DFT results

rhombohedral Ag12GaAl6 (#148) was studied in r²SCAN, where its plasma energy equals 5.83 eV, its root mean square (RMS) electron velocity on the Fermi surface equals 9.21 ×10⁵ m/s, its product of resistivity and mean free path equals 14.2 ×10⁻¹⁶ Ω m², its minimum unscreened plasma frequency equals 5.55 eV, its Drude plasma energy (maximum over directions) equals 6.36 eV and its resistivity–mean free path product along the best axis equals 11.7 ×10⁻¹⁶ Ω m². Ti8C4ON3 (R-3m) was studied in r²SCAN, where its plasma energy equals 5.11 eV, its root mean square (RMS) electron velocity on the Fermi surface equals 5.22 ×10⁵ m/s, its product of resistivity and mean free path equals 10.5 ×10⁻¹⁶ Ω m², its minimum unscreened plasma frequency equals 4.47 eV, its Drude plasma energy (maximum over directions) equals 5.39 eV and its resistivity–mean free path product along the best axis equals 9.43 ×10⁻¹⁶ Ω m².